DFT results

PBEsol run on RbSnCl3 (Amm2) finished: cell volume = 335.2 Å³, number of atoms in the cell = 10
r2SCAN+rVV10 run on Sn5Te6 (#12) finished: unit-cell volume = 707.1 Å³, number of atoms in the cell = 22, volume per atom = 32.14 Å³
LDA run on Y2GeS (#166) finished: volume of the conventional unit cell (hexagonal axes) = 261.7 Å³, number of atoms in the cell = 12
MACE-MPA-0+D3(BJ) (machine-learned potential) run on Ba2BiSb3Se8 (#8) finished: cell volume = 846.0 Å³, number of atoms in the cell = 28
PET-MAD-S 1.6 (machine-learned potential) run on Au2AgZn (P4/mmm) finished: volume of the unit cell (4 atoms) = 66.71 Å³, volume per atom = 16.68 Å³
r2SCAN run on GaAlSb2 (Pca21) finished: volume of the conventional unit cell = 428.0 Å³, number of atoms in the cell = 16
r2SCAN+D3(BJ) run on Mo2S3Se (#6) finished: cell volume (6 atoms) = 111.0 Å³
r2SCANh run on rhombohedral germanium(II) telluride finished: unit-cell volume (hexagonal axes, 6 atoms) = 168.8 Å³, volume per atom = 28.13 Å³
r2SCAN run on ZrSe (#63) finished: unit cell volume (Z = 4) = 159.8 Å³
r2SCAN run on Na2PdSe2 (Cmc21) finished: volume of the unit cell = 449.8 Å³, number of formula units Z = 4
r2SCAN run on double perovskite ScPb2SbO6 finished: unit-cell volume (40 atoms) = 532.6 Å³, volume per atom = 13.32 Å³
r2SCAN+D4 run on GaGeTe3 (#160) finished: unit cell volume (hexagonal axes, Z = 3) = 452.1 Å³, volume per atom = 30.14 Å³
r2SCAN run on Y2RuO6 (C2/c) finished: volume of the unit cell (Z = 8) = 913.0 Å³
optB86b-vdW run on TiSn2Se6 (#12) finished: unit cell volume = 446.5 Å³, number of atoms in the cell = 18
HSE06 run on TaVCrRu (#99) finished: cell volume = 55.29 Å³, number of atoms in the cell = 4
PET-MAD-S 1.6 (machine-learned potential) run on Al5As3Sb2 (#44) finished: unit-cell volume (20 atoms) = 508.3 Å³, volume per atom = 25.42 Å³
LDA run on CaF2 (Fm-3m) finished: unit cell volume = 150.9 Å³, number of formula units Z = 4
r2SCAN run on CsZnSbCl6 (#149) finished: conventional cell volume (9 atoms) = 303.5 Å³
r2SCAN+rVV10 run on 1T-vanadium(IV) selenide finished: unit cell volume = 61.59 Å³, number of formula units Z = 1, volume per atom = 20.53 Å³
vdW-DF3-opt2 run on Ba3Al2C3 (P-62m) finished: unit cell volume (8 atoms) = 165.4 Å³, volume per atom = 20.68 Å³
PBEsol run on Sr2HfBiO6 (P-1) (remark: doubtful: it relaxed to a cell whose proportions differ from the given one's by over 8%) finished: cell volume (10 atoms) = 145.0 Å³
PBEsol run on BaZn2Bi2 (#139) finished: unit-cell volume (Z = 2) = 273.6 Å³
PBEsol run on KHSe (#11) finished: unit cell volume = 147.7 Å³, number of formula units Z = 2, volume per atom = 24.62 Å³
PBEsol run on Tl2HSBr (#11) finished: conventional cell volume (Z = 2) = 253.0 Å³, volume per atom = 25.30 Å³